DFT results

* In$_8$Mg (#139): r²SCAN real part of the dielectric function at 633 nm -43, ε$_2$ at 633 nm 16
* SnIr$_2$Mg$_2$ (#71): r²SCAN real part of the dielectric function at 633 nm -2.2, ε$_2$ at 633 nm 16
* Zr$_3$GeN (#63): r²SCAN real part of the dielectric function at 633 nm 2.8, ε$_2$ at 633 nm 17
* Ga$_3$RuSr$_2$ (#194): r²SCAN real part of the dielectric function at 633 nm 1.8, ε$_2$ at 633 nm 23
* Ga$_2$Ag$_3$Mg$_4$ (#12): r²SCAN real part of the dielectric function at 633 nm -21, ε$_2$ at 633 nm 22
* Zr$_2$ScSb$_2$ (#127): r²SCAN real part of the dielectric function at 633 nm 2.7, ε$_2$ at 633 nm 20
* MoCu$_3$S$_4$ (#215): r²SCAN real part of the dielectric function at 633 nm 7.9, ε$_2$ at 633 nm 3.6
* ZnZr$_2$Si (#38): r²SCAN real part of the dielectric function at 633 nm 2.7, ε$_2$ at 633 nm 17
* BaSrAu2P2 (P-3m1): r²SCAN real part of the dielectric function at 633 nm 12, ε$_2$ at 633 nm 10
* InIr$_4$La$_2$Ge$_3$ (#115): r²SCAN real part of the dielectric function at 633 nm 3.7, ε$_2$ at 633 nm 17
* Mo$_5$V$_6$Si (#71): r²SCAN real part of the dielectric function at 633 nm -2.5, ε$_2$ at 633 nm 32
* Mo$_2$Si (#140): r²SCAN real part of the dielectric function at 633 nm 2.9, ε$_2$ at 633 nm 29